We ran r²SCAN+rVV10 on SrAcAlS4 [#11] and found that its electric field gradient V_zz at Sr is -3.03 ×10²¹ V/m², its electric field gradient asymmetry η at the strontium nucleus is 0.29, its Sr NQCC (absolute value) is 22.3 MHz, its highest pure quadrupole resonance frequency of strontium is 3.70 MHz, its electric field gradient V_zz at Al is -0.75 ×10²¹ V/m² and its electric field gradient asymmetry η at the aluminum nucleus is 0.46. When AgZnBSe3 [#20] is calculated with r²SCAN+rVV10, the volume per atom is 20.0 Å³ per atom. We ran PET-MAD-S 1.6+D3(BJ) (machine-learned potential) on ScInS2 [#166] and found that its lowest q = 0 optical phonon frequency ν_opt (minus sign if imaginary) is 33.86 cm⁻¹. We ran r²SCAN on BaMg2Ag3 [#63] and found that its line resistivity at 8 nm linewidth and 300 K (square cross-section, r2SCAN with any spin-orbit coupling correction) is 44.8 μΩ cm, its τ_Drude (300 K, r2SCAN, SOC-corrected where applicable) is 10.5 fs, its phonon contribution to the resistivity at 77 K from Ziman's formula with the r2SCAN functional and any spin-orbit coupling (SOC) correction is 6.88 μΩ cm, its bare plasma frequency from the r2SCAN functional, after any correction for spin-orbit effects is 3.82 eV, its relative increase in electron-phonon resistivity with temperature at 300 K in r²SCAN (spin-orbit correction included, if any) is 0.345 % per K and its resistivity anisotropy ρ_max/ρ_min is 1.74. We ran r²SCAN+U on Ag2CuZnF6 [#14] and found that its electric field gradient V_zz at Ag is -2.86 ×10²¹ V/m², its electric field gradient asymmetry η at the silver nucleus is 0.77, its electric field gradient V_zz at Cu is -25.1 ×10²¹ V/m², its electric field gradient asymmetry η at the copper nucleus is 0.03, its Cu NQCC (absolute value) is 133 MHz and its highest pure quadrupole resonance frequency of copper is 66.7 MHz. When Sc5SbTe4 [#87] is calculated with vdW-DF3-opt2, the volume per atom is 24.9 Å³ per atom. When a randomly substituted solid solution of V3Ge0.75As0.25 [#223] is calculated with r²SCAN, the mean nearest-neighbor V–Ge bond distance is 2.65 Å and the mean nearest-neighbor V–As bond distance is 2.64 Å. When holes in LaAuSb [#194] is calculated with r²SCAN + SOC (remark: The undoped crystal's own electrons and holes change the coefficient by 10 μV/K or more up to 10²⁰ per cm³ at 300 K, up to 10²⁰ at 600 K and up to 10²⁰ at 900 K, and the second set's often at heavier doping and lower temperature too. Those values, of which some even have their sign reversed, hang on the overlap, and on giving electrons and holes the same relaxation time. r2SCAN can close a real gap), the 600 K Seebeck coefficient when doped to 1e+21 carriers per cubic centimeter is 39 uV/K. We ran SevenNet-l3i5 (machine-learned potential) on Ba2Mg4P2SbAs [#107] and found that its C44 is 4.01 GPa and its Poisson's ratio (Hill) is 0.351. When AuTaSbS5 [P-1] is calculated with r²SCAN+rVV10, the volume per atom is 23.4 Å³ per atom. We ran r²SCAN+U on KV(SO4)2 [#12] and found that its energy above the ground-state hull is 0.0 meV/atom and its mass density is 2.82 g/cm^3. When HfNiRhIn [#216] is calculated with r²SCAN, the Hf–Ni nearest-neighbor distance is 2.75 Å, the Hf–Rh nearest-neighbor distance is 2.75 Å and the Ni–In nearest-neighbor distance is 2.75 Å. When IrRhSi2 [#11] ((1,1) superlattice) is calculated with GGA-PBEsol, the average DOS within approximately ±0.4 eV of the Fermi level is 0.330 states/eV per atom. We ran TPSS on L12 TiPd3 [#221] (ε_biax = +2.4% in the (111) plane) and found that its calculated energy gap is 0.00 eV. We ran r²SCAN on Zr5Si2Te2 [#64] and found that its Drude plasma energy ħΩ_p is 1.39 eV, its Fermi-surface rms average of v_F is 2.43 ×10⁵ m/s, its product of resistivity and mean free path is 68.3 ×10⁻¹⁶ Ω m², its minimum unscreened plasma frequency is 1.22 eV, its ω_p,max is 1.64 eV and its ρ × λ (best axis) is 52.6 ×10⁻¹⁶ Ω m². When MnRh2Se4 [#227] is calculated with r²SCAN, the energy above the ground-state hull is 0.0 meV/atom, the cohesive energy is 4.10 eV atom⁻¹ and the mass density is 6.59 g/cm^3.